Computed values

Compound  Symmetry  Theory  C_abs/V of a small sphere in water (400–700 nm) [μm²/μm³]  C_abs/V of a small sphere in water (700–1350 nm) [μm²/μm³]
La2Pd3Ga4Sn  P-4m2  r2SCAN  19  6.3
monoclinic Au4 Hf1 In1  C2/m  r2SCAN  13  3.7
orthorhombic Ni1 Si2 Tm1  Cmcm  r2SCAN  15  7.8
hexagonal Ag4 Sc1 Sn1  P6/mmm  r2SCAN  20  4.5
SrPtAgGa2  P4/nmm  r2SCAN  27  5.0
Ga4Bi  Imma  r2SCAN  4.3  1.4
tetragonal Ag1 Pd6 Sb1  P4/mmm  r2SCAN  17  4.3
tetragonal In5 Sc4 Sr1  P4/mmm  r2SCAN  17  4.9